Q: What does r²SCAN give for AcInIO6 [P312]?
A: The ρλ product along the least favorable axis is 488 ×10⁻¹⁶ Ω m² and the degree of spin polarization of the current is -68 %.

Task: estimate the r²SCAN result for rhombohedral Mn4Co8Ga3Si [R-3m].
Answer: ρλ product along the least favorable axis 21.0 ×10⁻¹⁶ Ω m² and degree of spin polarization of the current 62 %

Q: What does r²SCAN give for tetragonal CaLa4Mg [P4/mmm]?
A: The ρλ product along the least favorable axis is 29.8 ×10⁻¹⁶ Ω m².

Task: estimate the r²SCAN result for tetragonal LaMg2Ga2 [P4/mmm].
Answer: ρλ product along the least favorable axis 15.0 ×10⁻¹⁶ Ω m²

Task: estimate the r²SCAN result for tetragonal TiNi5Ga2 [I4/mmm].
Answer: ρλ product along the least favorable axis 26.7 ×10⁻¹⁶ Ω m²

Q: What does r²SCAN give for rhombohedral CaTaAs2 [R-3m]?
A: The ρλ product along the least favorable axis is 83.6 ×10⁻¹⁶ Ω m².

Q: What does r²SCAN give for orthorhombic Ag2Nb3TeSe6 [Amm2]?
A: The ρλ product along the least favorable axis is 91.2 ×10⁻¹⁶ Ω m².

Task: estimate the r²SCAN result for orthorhombic CaCuSn2 [Immm].
Answer: ρλ product along the least favorable axis 36.0 ×10⁻¹⁶ Ω m²

Task: estimate the r²SCAN+rVV10 result for trigonal Mn3Se2S4 [P3m1].
Answer: ρλ product along the least favorable axis 109 ×10⁻¹⁶ Ω m² and degree of spin polarization of the current 98 %

Task: estimate the r²SCAN result for orthorhombic TiFe2Pd6 [Fmmm].
Answer: ρλ product along the least favorable axis 16.7 ×10⁻¹⁶ Ω m² and degree of spin polarization of the current 12 %

Task: estimate the r²SCAN result for tetragonal Pd5AlSb [P4/mmm].
Answer: ρλ product along the least favorable axis 21.4 ×10⁻¹⁶ Ω m²

Task: estimate the r²SCAN result for tetragonal Sr2Ni4GeP3 [P4mm].
Answer: ρλ product along the least favorable axis 25.9 ×10⁻¹⁶ Ω m²

Task: estimate the r²SCAN result for tetragonal Au2PdSn [P4/mmm].
Answer: ρλ product along the least favorable axis 10.0 ×10⁻¹⁶ Ω m²

Q: What does r²SCAN give for monoclinic Au2Ga [P21/m]?
A: The ρλ product along the least favorable axis is 13.1 ×10⁻¹⁶ Ω m².

Task: estimate the r²SCAN result for monoclinic La2PdGa2 [C2/m].
Answer: ρλ product along the least favorable axis 48.9 ×10⁻¹⁶ Ω m²

Task: estimate the r²SCAN result for rhombohedral Cu2Cr3TiSe8 [R-3m].
Answer: ρλ product along the least favorable axis 43.2 ×10⁻¹⁶ Ω m² and degree of spin polarization of the current 26 %

Q: What does r²SCAN give for monoclinic Ca5Cu4 [P21/c]?
A: The ρλ product along the least favorable axis is 27.8 ×10⁻¹⁶ Ω m².

Task: estimate the r²SCAN result for monoclinic CaLa3Rh2 [C2/m].
Answer: ρλ product along the least favorable axis 34.4 ×10⁻¹⁶ Ω m² and degree of spin polarization of the current 24 %

Task: estimate the r²SCAN result for monoclinic Sc2Co2Si [C2/c].
Answer: ρλ product along the least favorable axis 53.6 ×10⁻¹⁶ Ω m²

Q: What does r²SCAN give for orthorhombic Y2PdGa [Amm2]?
A: The ρλ product along the least favorable axis is 34.7 ×10⁻¹⁶ Ω m².

Q: What does r²SCAN give for tetragonal La2Rh3PtAs4 [P-4m2]?
A: The ρλ product along the least favorable axis is 44.3 ×10⁻¹⁶ Ω m².

Q: What does r²SCAN give for orthorhombic Ag5Au [Amm2]?
A: The ρλ product along the least favorable axis is 10.2 ×10⁻¹⁶ Ω m².

Task: estimate the r²SCAN result for orthorhombic LaZn2Ga5 [Immm].
Answer: ρλ product along the least favorable axis 24.9 ×10⁻¹⁶ Ω m²

Task: estimate the r²SCAN result for rhombohedral AgPdSe2 [R-3m].
Answer: ρλ product along the least favorable axis 18.0 ×10⁻¹⁶ Ω m²

Task: estimate the r²SCAN result for orthorhombic LiCuZn6 [Pmm2].
Answer: ρλ product along the least favorable axis 10.7 ×10⁻¹⁶ Ω m²

Task: estimate the r²SCAN result for monoclinic K3Ca2PtO6 [C2/m].
Answer: ρλ product along the least favorable axis 117 ×10⁻¹⁶ Ω m² and degree of spin polarization of the current -100 %

Q: What does r²SCAN give for tetragonal FePd12Sn3 [P4/mmm]?
A: The ρλ product along the least favorable axis is 29.2 ×10⁻¹⁶ Ω m² and the degree of spin polarization of the current is 44 %.

Task: estimate the r²SCAN result for tetragonal ordered Hf0.25Zr0.75Rh [P4/mmm].
Answer: ρλ product along the least favorable axis 8.25 ×10⁻¹⁶ Ω m²

Task: estimate the r²SCAN result for tetragonal BaCa2MgPd [P4/mmm].
Answer: ρλ product along the least favorable axis 29.7 ×10⁻¹⁶ Ω m² and degree of spin polarization of the current 6 %

Task: estimate the r²SCAN result for orthorhombic Y2Sn5 [Pmmn].
Answer: ρλ product along the least favorable axis 53.9 ×10⁻¹⁶ Ω m²

Task: estimate the r²SCAN+rVV10 result for monoclinic BaLa5Se6 [C2/m].
Answer: ρλ product along the least favorable axis 18.8 ×10⁻¹⁶ Ω m²

Task: estimate the r²SCAN result for tetragonal ScIr4Ge2 [P42/mnm].
Answer: ρλ product along the least favorable axis 24.3 ×10⁻¹⁶ Ω m²